Calculated properties

compound	symmetry	case	method	remark	result
ReTm$_6$O$_{12}$	R$\bar{3}$	-	DFT-r2SCAN	-	electron effective mass 4.30 mₑ
SiO$_2$ (100) [P4$_1$2$_1$2] grown on orthorhombic BaMgF$_4$ (010)	-	-	r2SCAN+rVV10	-	minimum interfacial distance 1.60 Å
OsCa$_3$LiO$_6$	R$\bar{3}$c	-	DFT-r2SCAN	-	spacing between the uppermost valence band and the next one of like spin 0.00 eV
AgSrBa$_3$	Cm	-	DFT-r2SCAN	-	Ba 5d PDOS at E$_F$ (states/eV/Ba atom) 0.79; Sr 4d PDOS at E$_F$ (states/eV/Sr atom) 0.52; Ag 4d PDOS at E$_F$ (states/eV/Ag atom) 0.017
Al$_3$ScN$_4$	Pm	+1% biaxial strain in the (100) plane	HSE06+BSE	-	electron–hole binding energy of the lowest direct excitonic state 0.478 eV; n$_{BSE}$(589 nm) 2.396
OsAlSrO$_6$	P312	-	DFT-r2SCAN	-	spacing between the uppermost valence band and the next one of like spin 1.67 eV
Zn$_6$CaSr$_5$	Cmmm	-	DFT-r2SCAN	-	atomic volume 28.5 Å^3/atom
Ga$_4$Pt$_3$RhY$_2$	P$\bar{4}$m2	-	DFT-r2SCAN	-	stiffness matrix element C$_{11}$ 152 GPa; stiffness matrix element C$_{12}$ 141 GPa; stiffness matrix element C$_{13}$ 131 GPa; stiffness matrix element C$_{33}$ 173 GPa; stiffness matrix element C$_{44}$ 40.0 GPa; stiffness matrix element C$_{66}$ 50.4 GPa
rocksalt magnesium monoxide	-	Al-vacancy pair (AlMg–VO)	DFT-HSE06	at or just beyond a band edge in HSE06	(0/1+) donor level above the valence band 6.63 eV; (0/1+) donor level below the conduction band -0.09 eV
GaAl2P3	C222	-	B3PW91	-	computed min. direct gap 2.748 eV
P63mc CdSe(10-10) on I4/mmm Sr4P2O(101)	-	-	r2SCAN+rVV10	-	work per unit area to separate the interface into two free surfaces 0.95 J m⁻²; minimum interfacial distance 2.47 Å; interface dipole (ID) 2.62 eV
La3ScSe6	Cmc21	-	r2SCAN+rVV10	-	EFG V$_{zz}$ (Sc) -2.57 ×10²¹ V/m²; Sc quadrupolar asymmetry parameter η$_Q$ 0.33; abs(C$_Q$) for Sc 13.7 MHz; frequency of the uppermost Sc NQR line 2.89 MHz
RhV$_8$	I4/mmm	-1.2% uniaxial strain along [001]	PET-OMat-S (machine-learned potential)	without LO-TO splitting	top zone-centre optical mode 316 cm-1
AlZnCuBa	R3m	-	DFT-HSE06	-	computed bandgap 0.00 eV
KGeSb	R3m	-	PET-OMat-S (machine-learned potential)	-	Voigt–Reuss–Hill shear modulus 15.29 GPa; polycrystalline Young's modulus (Hill) 37.96 GPa; elastic stiffness coefficient c$_{11}$ 51.39 GPa; elastic stiffness coefficient c$_{12}$ 14.24 GPa; elastic stiffness coefficient c$_{13}$ 12.41 GPa; elastic stiffness coefficient c$_{33}$ 40.70 GPa
AlAuTe$_2$	Ibam	H in an interstitial position (H$_{i}$), in the growth that favours it most	r2SCAN+rVV10 with HSE06 band edges	-	E$_f$(q = +1, E$_F$ = E$_{VBM}$) 0.59 eV; E$_f$(q = 0, E$_F$ = E$_{VBM}$) 1.60 eV; E$_f$(q = -1, E$_F$ = E$_{VBM}$) 3.04 eV